Calculated properties

TiNbC2 (R-3m) by DFT-r2SCAN -> B0 287 GPa
amorphous Si71Ca29 oxynitride with 44% N by r2SCAN+rVV10 (remark: a learned potential made the glass) -> mass density (ρ) 2.791 g/cc, E-modulus 112.689 GPa, mean cation coordination number 4.569, mean bond length ⟨d⟩ 1.976 angstrom, energy of formation from the elements -2.229 eV/atom
Fe3O13P3Pb (P21/m, no. 11) by r2SCAN+U -> formation energy relative to the convex hull 0.0 meV per atom, calculated density 4.50 g/cc, DFT+SOC formation energy -2.143 eV/atom
romarchite (OSn), complex formed by a nitrogen-on-oxygen substitution and an indium-on-tin substitution by DFT-HSE06 -> transition level ε(0/-) measured from the VBM 0.25 eV, transition level ε(0/-) measured down from the CBM 0.36 eV, transition level ε(-/2-) measured from the VBM 0.44 eV, transition level ε(-/2-) measured down from the CBM 0.18 eV
Ti-Ir-Zn compound TiIr2Zn (P4/mmm, no. 123) by DFT-r2SCAN -> calculated electronic band gap Eg with SOC included 0.00 eV
Bi2ZrO5 (bismuth zirconium oxide) (Cmc21, no. 36) by DFT-r2SCAN -> polycrystalline transverse sound velocity 2.056 km s⁻¹, θD^el 262.4 K
CsPbDyI6 (cesium lead dysprosium iodide) (P312, no. 149) by r2SCAN+rVV10 -> cesium 5p occupation number per atom 6.0, DOS-weighted average of E − E_VBM over occupied Cs 5p states -7.33 eV, lead 6s occupation number per atom 2.0, DOS-weighted average of E − E_VBM over occupied Pb 6s states -6.60 eV, lead 6p occupation number per atom 1.6, dysprosium 5d occupation number per atom 1.8
AsCuNiS2 (Cmc21, no. 36) by DFT-r2SCAN -> shortest Cu–S distance 2.22 angstrom, shortest Ni–S distance 2.26 angstrom, shortest As–S distance 2.28 angstrom